Q: What does HSE06 hybrid DFT give for Ca2FeAsO6 (space group P4mm)?
A: The magnitude of the largest Fe magnetic moment within atomic spheres is 3.81 μ_B and the magnitude of the largest O magnetic moment within atomic spheres is 0.25 μ_B.

Q: What does HSE06 hybrid DFT give for Bi2MnCrO6 (space group P1)?
A: The magnitude of the largest Mn magnetic moment within atomic spheres is 3.33 μ_B and the magnitude of the largest Cr magnetic moment within atomic spheres is 2.45 μ_B.

Q: What does HSE06 hybrid DFT give for BiWO2 (space group R-3m)?
A: The magnitude of the largest W magnetic moment within atomic spheres is 1.47 μ_B.

Q: What does HSE06 hybrid DFT give for Sr3Co2O4Cl2 (space group I4/mmm)?
A: The magnitude of the largest Co magnetic moment within atomic spheres is 2.52 μ_B.